Calculated properties

1. WO3 (space group Pm-3m): DFT-LDA cell volume 54.32 Å³, number of formula units Z 1, volume per atom 13.58 Å³
2. ScAlN2 (space group P3m1, no. 156): GGA-PBEsol cell volume 98.15 Å³, number of formula units Z 2, volume per atom 12.27 Å³
3. PbB2Se4 (space group I422): r²SCAN cell volume (14 atoms) 313.0 Å³
4. α-cristobalite SiO2 (space group P4_12_12, no. 92): BKS (force field) cell volume 158.1 Å³, number of atoms in the cell 12
5. ZnMgPtSb (space group F-43m, no. 216): r²SCAN cell volume (16 atoms) 289.6 Å³, volume per atom 18.10 Å³
6. Y2Zr2O7 (space group C2/m, no. 12): GGA-PBEsol cell volume 354.1 Å³, number of atoms in the cell 22
7. AuCuI2 (space group P3m1): GGA-PBE cell volume 127.2 Å³, number of atoms in the cell 4
8. α-MnS: r²SCAN+rVV10 cell volume 136.3 Å³, number of formula units Z 4